Simulation summary

With HSE12, we obtain for the point defect $\mathrm{Mg_{Hf}}$ in 1T-HfTe$_{2}$ [P-3m1] (11.1% Mg) a DOS within ~0.4 eV of E$_{F}$ of 0.237 states/eV per atom. With GGA-PBEsol, we obtain for TiMo$_{3}$S$_{5}$Se$_{3}$ [P3m1] a DOS within ~0.4 eV of E$_{F}$ of 0.511 states/eV per atom. Calculations on CeAsSb [P4/nmm] (on the lattice of UAsSb) with GGA-PBEsol (remark: doubtful: the average over energy may be far from the value at the Fermi level itself, and can even change the other way) yield a DOS within ~0.4 eV of E$_{F}$ of 1.167 states/eV per atom. With HSE, we obtain for the point defect $\mathrm{Au_{Ag}}$ in Y$_{4}$Ag [I4/m] (1 in 5) a DOS within ~0.4 eV of E$_{F}$ of 1.012 states/eV per atom. Calculations on TiVWCo9 [R3m] with GGA-PBEsol yield a DOS within ~0.4 eV of E$_{F}$ of 1.108 states/eV per atom. Calculations on Ti$_{2}$CrCN$_{2}$ [Fmm2] (at 12 GPa) with MS-B86bl yield a DOS within ~0.4 eV of E$_{F}$ of 0.246 states/eV per atom and a largest single-site spin moment (m$_{max}$) of 2.303 Bohr magnetons. Calculations on the point defect $\mathrm{Zr_{Ti}}$ in Ti$_{2}$Te [I4/mmm] (1 in 18) with r2SCAN+SOC yield a DOS within ~0.4 eV of E$_{F}$ of 0.814 states/eV per atom. With LDA, we obtain for Fe$_{2}$TeS$_{6}$ [P4$_{2}$/mnm] (at 20 GPa) a DOS within ~0.4 eV of E$_{F}$ of 0.701 states/eV per atom, a spin polarisation near the Fermi level of -6.11 % and a largest single-site spin moment (m$_{max}$) of 0.775 Bohr magnetons. Calculations on Ba$_{10}$LaEu [I4/mmm] with HSE yield a DOS within ~0.4 eV of E$_{F}$ of 1.186 states/eV per atom, a spin polarisation near the Fermi level of -2.87 % and a largest single-site spin moment (m$_{max}$) of 7.197 Bohr magnetons. Calculations on the point defect $\mathrm{Y_{V}}$ in MAX-phase V$_{2}$GaC (6.25% Y) with r²SCAN yield a DOS within ~0.4 eV of E$_{F}$ of 0.553 states/eV per atom. With TM, we obtain for NbMoSe4 [P-3m1] (+1.5% uniaxial strain along [11-20], other dimensions held) a DOS within ~0.4 eV of E$_{F}$ of 0.396 states/eV per atom. With HSE, we obtain for the point defect $\mathrm{Mn_{Ru}}$ in RuO$_{2}$ [P4$_{2}$/mnm] (1 in 8) (remark: doubtful: the cells may be in different spin or electronic states, so their differences needn't come from the stated change) a DOS within ~0.4 eV of E$_{F}$ of 0.019 states/eV per atom and a total spin moment per cell of 1 Bohr magnetons. With SCAN+rVV10, we obtain for the point defect $\mathrm{Ta_{Al}}^{×}$ (12-fold site) in TaCoAl$_{5}$ [P4/mmm] (28-atom cell) a DOS within ~0.4 eV of E$_{F}$ of 0.440 states/eV per atom. With rVV10, we obtain for Pt5S2Se3Te5 [P3m1] a DOS within ~0.4 eV of E$_{F}$ of 0.347 states/eV per atom. Calculations on the point defect $\mathrm{Sn_{In}}^{×}$ (site 3 of 4) in In$_{9}$SnBi$_{2}$ [P4/mmm] (24-atom cell) with GGA-PBEsol yield a DOS within ~0.4 eV of E$_{F}$ of 0.518 states/eV per atom. Calculations on Y$_{6}$Au$_{4}$AlGa [Fmmm] with r²SCAN yield a DOS within ~0.4 eV of E$_{F}$ of 0.527 states/eV per atom. With GGA-PBEsol, we obtain for Mn2RuZnN [P4/mmm] a DOS within ~0.4 eV of E$_{F}$ of 0.673 states/eV per atom and a largest single-site spin moment (m$_{max}$) of 2.046 Bohr magnetons. With HSE, we obtain for HfTiTa8Mo2 [P-1] a DOS within ~0.4 eV of E$_{F}$ of 0.907 states/eV per atom and a mixing energy relative to TiTa$_{4}$Mo and HfTa$_{4}$Mo in the C2/m structure of 5.857 meV/atom. With HSE, we obtain for the point defect $\mathrm{Si_{Mo}}$ in MoAs$_{2}$ [C2/m] (1 in 12) a DOS within ~0.4 eV of E$_{F}$ of 0.258 states/eV per atom. Calculations on VCrRh$_{10}$ [Imm2] with HSE yield a DOS within ~0.4 eV of E$_{F}$ of 0.825 states/eV per atom. With HSE12s, we obtain for HfPtGe [P31m] a DOS within ~0.4 eV of E$_{F}$ of 0.282 states/eV per atom. With GGA-PBEsol, we obtain for the point defect $\mathrm{Vac_{Al}}^{×}$ (12-fold site) in FeAl$_{2}$ [Fd-3m] (24-atom cell) a DOS within ~0.4 eV of E$_{F}$ of 0.723 states/eV per atom. Calculations on PdAgCuS$_{4}$ [Imma] (at 1.5 GPa) with r²SCAN (remark: doubtful: the average over energy may be far from the value at the Fermi level itself, and can even change the other way) yield a DOS within ~0.4 eV of E$_{F}$ of 0.431 states/eV per atom. With vdW-DF2, we obtain for Hf2Sn3Se10 [C2/m] a DOS within ~0.4 eV of E$_{F}$ of 0.270 states/eV per atom. Calculations on Fe$_{3}$Pt$_{2}$PdNi$_{6}$ [Pmm2] with WC yield a DOS within ~0.4 eV of E$_{F}$ of 0.885 states/eV per atom, a spin polarisation near the Fermi level of -57.95 % and a largest single-site spin moment (m$_{max}$) of 3.071 Bohr magnetons. With r2SCAN+SOC, we obtain for the point defect $\mathrm{Pb_{In}}$ (next to 2 Sb and 4 Se) in In$_{2}$SbSe [P4/mmm] (1 in 16) a DOS within ~0.4 eV of E$_{F}$ of 0.305 states/eV per atom. With HSE, we obtain for the point defect $\mathrm{H_{i}}^{×}$ in Ca$_{3}$Au$_{2}$Ga$_{7}$ [C2/m] (36-atom cell) a DOS within ~0.4 eV of E$_{F}$ of 0.282 states/eV per atom. Calculations on the point defect $\mathrm{Si_{Al}}$ (next to 2 Al and 10 Ni) in Ni$_{13}$Al$_{3}$ [Amm2] (1 in 6) with GGA-PBEsol yield a DOS within ~0.4 eV of E$_{F}$ of 1.456 states/eV per atom, a spin polarisation near the Fermi level of -7.24 % and a largest single-site spin moment (m$_{max}$) of 0.102 Bohr magnetons. Calculations on the point defect $\mathrm{Vac_{O}}^{×}$ (site 4 of 4) in Hf$_{2}$TaNbO$_{8}$ [Cmm2] (24-atom cell) with SCAN+rVV10 (remark: doubtful: the average over energy may be far from the value at the Fermi level itself, and can even change the other way) yield a DOS within ~0.4 eV of E$_{F}$ of 0.312 states/eV per atom. With HSE, we obtain for the point defect $\mathrm{In_{Ag}}$ (6-fold site) in BaAg$_{2}$Bi$_{2}$ [P-1] (1 in 12) a DOS within ~0.4 eV of E$_{F}$ of 0.183 states/eV per atom. Calculations on Cu$_{2}$SnTe$_{3}$ [P2$_{1}$/m] with r2SCAN+D3(BJ) yield a DOS within ~0.4 eV of E$_{F}$ of 0.450 states/eV per atom. With HSE, we obtain for P substituting for C (site 3 of 4) in Hf2TiC3 [P-3m1] (1 in 24) a DOS within ~0.4 eV of E$_{F}$ of 0.109 states/eV per atom.